{"formula": "tetragonal Cr2 O7 Y2", "sg": "I41/a, #88", "xc": "r²SCAN+U", "volume of the unit cell [Å³]": 491.9, "number of formula units Z": 4, "volume per atom [Å³]": 11.18}
{"formula": "L10 NiFe", "sg": "P4/mmm, #123", "xc": "DFT (PBEsol)", "cell volume V (2 atoms) [Å³]": 21.50}
{"formula": "Sc2HfO5", "sg": "Cmcm", "xc": "DFT (r2SCAN)", "conventional cell volume [Å³]": 428.8, "number of formula units Z": 4, "volume per atom [Å³]": 13.40}
{"formula": "cubic Se4 Tl3 V1", "sg": "I-43m, #217", "xc": "DFT (r2SCAN)", "volume of the unit cell [Å³]": 479.0, "number of atoms in the cell": 16}
{"formula": "tetragonal Al5 Co1 Mn4", "sg": "P4/mmm, #123", "xc": "DFT (r2SCAN)", "conventional cell volume [Å³]": 133.5, "number of formula units Z": 1}
{"formula": "monoclinic Al2 As1 Ga2 N3", "sg": "Pm, #6", "xc": "DFT (LDA)", "volume of the conventional unit cell [Å³]": 104.5, "number of atoms in the cell": 8, "volume per atom [Å³]": 13.06}
{"formula": "trigonal O2 P1 S1 Y1", "sg": "P3m1, #156", "xc": "DFT (r2SCAN)", "unit cell volume (5 atoms) [Å³]": 80.54, "volume per atom [Å³]": 16.11}
{"formula": "orthorhombic Br5 K2 La1", "sg": "Pnma, #62", "xc": "r²SCAN+rVV10", "volume of the unit cell [Å³]": 1020, "number of atoms in the cell": 32}